r2SCAN+rVV10 gives AgInTeS (space group I2<sub>1</sub>2<sub>1</sub>2<sub>1</sub>) an E<sub>f</sub> of -0.41 eV/atom. r²SCAN gives orthorhombic silver indium sulfide an E<sub>f</sub> of -0.57 eV/atom. PET-OMat-S (machine-learned potential) predicts that Ti6BSi2 (space group P-62m) has an E<sub>f</sub> of -0.64 eV/atom. r²SCAN predicts that MgMn2N2 (space group P42/nmc) has an E<sub>f</sub> of -0.57 eV/atom. GGA-PBEsol predicts that Nb<sub>4</sub>CuSn<sub>2</sub>B (space group I4/mcm) has an E<sub>f</sub> of -0.31 eV/atom. r2SCAN+rVV10 predicts that RhTe<sub>6</sub> (space group R-3) has an E<sub>f</sub> of -0.17 eV/atom. PW91 gives Ir<sub>3</sub>Sn<sub>2</sub>S<sub>2</sub> (space group R-3m) an E<sub>f</sub> of -0.25 eV/atom. r2SCAN+U predicts that FeVO4 (space group I4/mmm) has an E<sub>f</sub> of -1.81 eV/atom. Measurements on FeVO4 (P-1) find a formation enthalpy of -277.72 kcal/mol (298 K). GGA-PBE gives Mo<sub>3</sub>Co<sub>3</sub>Ge<sub>2</sub>P (space group P-62m) an E<sub>f</sub> of -0.28 eV/atom. GGA-PBE predicts that Mg<sub>3</sub>NF<sub>3</sub> (space group Pm-3m) has an E<sub>f</sub> of -2.53 eV/atom. r²SCAN predicts that K2ZrSiO5 (space group P63/mmc) has an E<sub>f</sub> of -2.98 eV/atom. r²SCAN predicts that Ti<sub>2</sub>GaN MAX phase has an E<sub>f</sub> of -1.33 eV/atom. DFT-LDA gives ordered In<sub>0.75</sub>Ga<sub>0.25</sub>Sb (space group P-43m) an E<sub>f</sub> of -0.11 eV/atom. r2SCAN+rVV10 gives Rb<sub>2</sub>TlTaS<sub>4</sub> (space group Ama2) an E<sub>f</sub> of -1.24 eV/atom. MACE-MPA-0 (machine-learned potential) predicts that Ru<sub>4</sub>Ti<sub>3</sub>Al (space group Im-3m) has an E<sub>f</sub> of -0.78 eV/atom. revPBE+D3(BJ) predicts that a sheet of SnZnSe2 (space group R3m) (1 layer) (remark: doubtful: it includes the strain energy of another functional's geometry) has an E<sub>f</sub> of -0.26 eV/atom.